DFT-r2SCAN gives MgSc(CN₂)N (P2₁/m) a unit cell volume of 133.0 Å³ and a number of atoms in the cell of 12.
SevenNet-0 (machine-learned potential) gives Ta3VC4 (Cmmm) a cell volume (16 atoms) of 172.1 Å³ and a volume per atom of 10.75 Å³.
DFT-r2SCAN predicts that Cu₂MgGeSe₄ (I4̄) has a volume of the conventional unit cell of 361.8 Å³ and a number of formula units Z of 2.
PET-OMat-S (machine-learned potential) gives Mo2Si (P4/nmm) a cell volume V (6 atoms) of 90.40 Å³.
MACE-MPA-0 (machine-learned potential) gives LaBiTi₂O₆ (R32) a unit cell volume (hexagonal axes, 30 atoms) of 377.9 Å³ and a volume per atom of 12.60 Å³.
DFT-r2SCAN predicts that Rb₂Al₂As₂O₇ (Imm2) has a volume of the unit cell of 466.1 Å³ and a number of atoms in the cell of 26.
SevenNet-0 (machine-learned potential) predicts that CaCoNi₂Ga₄ (R3̄m) has a volume of the conventional unit cell (hexagonal axes) of 373.9 Å³, a number of atoms in the cell of 24 and a volume per atom of 15.58 Å³.
PET-OMat-S (machine-learned potential) gives PbSnHg₂Se₄ (R3m) a volume of the conventional unit cell (hexagonal axes) of 639.4 Å³ and a number of formula units Z of 3.
r2SCAN+rVV10 predicts that vacancy-ordered double perovskite Cs₂PdBr₆ has a cell volume V of 1177 Å³ and a number of formula units Z of 4.
PBEsol+SOC gives Ag₃Ga (Pm3̄m) a unit cell volume of 65.45 Å³, a number of formula units Z of 1 and a volume per atom of 16.36 Å³.
PET-OMAD-S (machine-learned potential) predicts that HfMoC2 (P-3m1) has a cell volume V (Z = 1) of 46.03 Å³.
DFT-HSE06 predicts that AgHg₂GaS₄ (I4̄2m) has a volume of the conventional unit cell (Z = 2) of 381.4 Å³.